Calculated properties

Task: estimate the DFT-r2SCAN result for ZnCu₄ [No. 87] (remark: metallic, and in good metals electrons carry most of the heat).
Answer: ratio of bulk modulus to shear modulus 2.99, speed of sound (longitudinal) 4.94 km s⁻¹, transverse sound velocity 2.38 km s⁻¹, average sound velocity 2.67 km s⁻¹, Debye characteristic temperature 349 K and minimum lattice thermal conductivity 1.0 W m-1 K-1

Task: estimate the r2SCAN+rVV10 result for TaTeS [P21/m] (remark: metallic, and in good metals electrons carry most of the heat).
Answer: ratio of bulk modulus to shear modulus 1.87, speed of sound (longitudinal) 2.95 km s⁻¹, transverse sound velocity 1.65 km s⁻¹, average sound velocity 1.83 km s⁻¹, Debye characteristic temperature 191 K and minimum lattice thermal conductivity 0.43 W m-1 K-1

Task: estimate the DFT-r2SCAN result for Zn₂Cu₇Mg₃ [No. 166] (remark: metallic, and in good metals electrons carry most of the heat).
Answer: ratio of bulk modulus to shear modulus 3.13, speed of sound (longitudinal) 4.85 km s⁻¹, transverse sound velocity 2.30 km s⁻¹, average sound velocity 2.59 km s⁻¹, Debye characteristic temperature 318 K and minimum lattice thermal conductivity 0.90 W m-1 K-1

Task: estimate the DFT-r2SCAN result for Mo₄Ta₅ [No. 139] (remark: metallic, and in good metals electrons carry most of the heat).
Answer: ratio of bulk modulus to shear modulus 2.80, speed of sound (longitudinal) 4.93 km s⁻¹, transverse sound velocity 2.42 km s⁻¹, average sound velocity 2.72 km s⁻¹, Debye characteristic temperature 316 K and minimum lattice thermal conductivity 0.83 W m-1 K-1

Task: estimate the DFT-r2SCAN result for ordered Ga₀.₈₇₅Al₀.₁₂₅P [No. 216].
Answer: ratio of bulk modulus to shear modulus 1.54, speed of sound (longitudinal) 6.48 km s⁻¹, transverse sound velocity 3.82 km s⁻¹, average sound velocity 4.23 km s⁻¹, Debye characteristic temperature 462 K and minimum lattice thermal conductivity 1.1 W m-1 K-1

Task: estimate the DFT-r2SCAN result for Mn₆Nb₇ [No. 166] (remark: metallic, and in good metals electrons carry most of the heat).
Answer: ratio of bulk modulus to shear modulus 1.84, speed of sound (longitudinal) 5.37 km s⁻¹, transverse sound velocity 3.02 km s⁻¹, average sound velocity 3.36 km s⁻¹, Debye characteristic temperature 399 K and minimum lattice thermal conductivity 1.0 W m-1 K-1

Q: What does r2SCAN+rVV10 give for C₁₄H₂₆NiO₆ [No. 2]?
A: The ratio of bulk modulus to shear modulus is 1.93, the speed of sound (longitudinal) is 3.83 km s⁻¹, the transverse sound velocity is 2.12 km s⁻¹, the average sound velocity is 2.36 km s⁻¹, the Debye characteristic temperature is 350 K and the minimum lattice thermal conductivity is 1.1 W m-1 K-1.

Task: estimate the DFT-r2SCAN result for Ca2In2O5 [Pnma].
Answer: ratio of bulk modulus to shear modulus 2.34, speed of sound (longitudinal) 5.80 km s⁻¹, transverse sound velocity 3.03 km s⁻¹, average sound velocity 3.39 km s⁻¹, Debye characteristic temperature 417 K and minimum lattice thermal conductivity 1.1 W m-1 K-1

Task: estimate the DFT-r2SCAN result for AuRhLaGe₂ [No. 129] (remark: metallic, and in good metals electrons carry most of the heat).
Answer: ratio of bulk modulus to shear modulus 3.03, speed of sound (longitudinal) 4.23 km s⁻¹, transverse sound velocity 2.02 km s⁻¹, average sound velocity 2.27 km s⁻¹, Debye characteristic temperature 250 K and minimum lattice thermal conductivity 0.63 W m-1 K-1

Q: What does r2SCAN+rVV10 give for Bi2Sn2S5 [P-3m1]?
A: The ratio of bulk modulus to shear modulus is 1.71, the speed of sound (longitudinal) is 3.52 km s⁻¹, the transverse sound velocity is 2.02 km s⁻¹, the average sound velocity is 2.24 km s⁻¹, the Debye characteristic temperature is 227 K and the minimum lattice thermal conductivity is 0.49 W m-1 K-1.

Q: What does DFT-r2SCAN give for Al₃CuNb₃Si₂ [No. 189] (remark: metallic, and in good metals electrons carry most of the heat)?
A: The ratio of bulk modulus to shear modulus is 2.06, the speed of sound (longitudinal) is 6.91 km s⁻¹, the transverse sound velocity is 3.75 km s⁻¹, the average sound velocity is 4.19 km s⁻¹, the Debye characteristic temperature is 508 K and the minimum lattice thermal conductivity is 1.3 W m-1 K-1.

Q: What does DFT-r2SCAN give for MgAg5 [R32] (remark: metallic, and in good metals electrons carry most of the heat)?
A: The ratio of bulk modulus to shear modulus is 3.26, the speed of sound (longitudinal) is 3.82 km s⁻¹, the transverse sound velocity is 1.78 km s⁻¹, the average sound velocity is 2.01 km s⁻¹, the Debye characteristic temperature is 231 K and the minimum lattice thermal conductivity is 0.61 W m-1 K-1.

Task: estimate the r2SCAN+U result for FeMg₁₄SrO₁₆ [No. 47].
Answer: ratio of bulk modulus to shear modulus 1.37, speed of sound (longitudinal) 8.93 km s⁻¹, transverse sound velocity 5.43 km s⁻¹, average sound velocity 6.00 km s⁻¹, Debye characteristic temperature 829 K and minimum lattice thermal conductivity 2.4 W m-1 K-1

Q: What does DFT-r2SCAN give for PtGe₄ [No. 68] (remark: metallic, and in good metals electrons carry most of the heat)?
A: The ratio of bulk modulus to shear modulus is 1.67, the speed of sound (longitudinal) is 4.37 km s⁻¹, the transverse sound velocity is 2.52 km s⁻¹, the average sound velocity is 2.80 km s⁻¹, the Debye characteristic temperature is 320 K and the minimum lattice thermal conductivity is 0.77 W m-1 K-1.

Task: estimate the DFT-r2SCAN result for KSbO3 [R-3].
Answer: ratio of bulk modulus to shear modulus 2.08, speed of sound (longitudinal) 5.29 km s⁻¹, transverse sound velocity 2.86 km s⁻¹, average sound velocity 3.19 km s⁻¹, Debye characteristic temperature 382 K and minimum lattice thermal conductivity 0.99 W m-1 K-1

Q: What does DFT-r2SCAN give for SrSbAsO6 [P312]?
A: The ratio of bulk modulus to shear modulus is 2.01, the speed of sound (longitudinal) is 6.00 km s⁻¹, the transverse sound velocity is 3.29 km s⁻¹, the average sound velocity is 3.66 km s⁻¹, the Debye characteristic temperature is 458 K and the minimum lattice thermal conductivity is 1.2 W m-1 K-1.

Task: estimate the DFT-r2SCAN result for BiNiGd [No. 216].
Answer: ratio of bulk modulus to shear modulus 1.65, speed of sound (longitudinal) 3.87 km s⁻¹, transverse sound velocity 2.24 km s⁻¹, average sound velocity 2.49 km s⁻¹, Debye characteristic temperature 261 K and minimum lattice thermal conductivity 0.58 W m-1 K-1

Q: What does DFT-r2SCAN give for PtPdCaSi₂ [No. 119] (remark: metallic, and in good metals electrons carry most of the heat)?
A: The ratio of bulk modulus to shear modulus is 2.79, the speed of sound (longitudinal) is 4.87 km s⁻¹, the transverse sound velocity is 2.40 km s⁻¹, the average sound velocity is 2.69 km s⁻¹, the Debye characteristic temperature is 310 K and the minimum lattice thermal conductivity is 0.80 W m-1 K-1.

Q: What does r2SCAN+U give for MnLaBaO₄ [No. 107]?
A: The ratio of bulk modulus to shear modulus is 2.27, the speed of sound (longitudinal) is 5.37 km s⁻¹, the transverse sound velocity is 2.83 km s⁻¹, the average sound velocity is 3.17 km s⁻¹, the Debye characteristic temperature is 387 K and the minimum lattice thermal conductivity is 1.0 W m-1 K-1.

Q: What does DFT-r2SCAN give for CoLaC [No. 14]?
A: The ratio of bulk modulus to shear modulus is 2.75, the speed of sound (longitudinal) is 4.91 km s⁻¹, the transverse sound velocity is 2.43 km s⁻¹, the average sound velocity is 2.73 km s⁻¹, the Debye characteristic temperature is 325 K and the minimum lattice thermal conductivity is 0.87 W m-1 K-1.

Task: estimate the DFT-r2SCAN result for RuSiP3O11 [R-3c].
Answer: ratio of bulk modulus to shear modulus 1.56, speed of sound (longitudinal) 5.68 km s⁻¹, transverse sound velocity 3.34 km s⁻¹, average sound velocity 3.71 km s⁻¹, Debye characteristic temperature 480 K and minimum lattice thermal conductivity 1.3 W m-1 K-1

Task: estimate the DFT-r2SCAN result for FeY₂Ge₄ [No. 38] (remark: metallic, and in good metals electrons carry most of the heat).
Answer: ratio of bulk modulus to shear modulus 1.69, speed of sound (longitudinal) 4.82 km s⁻¹, transverse sound velocity 2.77 km s⁻¹, average sound velocity 3.08 km s⁻¹, Debye characteristic temperature 340 K and minimum lattice thermal conductivity 0.79 W m-1 K-1

Task: estimate the r2SCAN+U result for CaVB₂O₆ [No. 2].
Answer: ratio of bulk modulus to shear modulus 2.30, speed of sound (longitudinal) 7.89 km s⁻¹, transverse sound velocity 4.14 km s⁻¹, average sound velocity 4.63 km s⁻¹, Debye characteristic temperature 635 K and minimum lattice thermal conductivity 1.9 W m-1 K-1

Q: What does r2SCAN+rVV10 give for MgCa₃Te₄ [No. 65]?
A: The ratio of bulk modulus to shear modulus is 1.58, the speed of sound (longitudinal) is 4.25 km s⁻¹, the transverse sound velocity is 2.49 km s⁻¹, the average sound velocity is 2.76 km s⁻¹, the Debye characteristic temperature is 263 K and the minimum lattice thermal conductivity is 0.53 W m-1 K-1.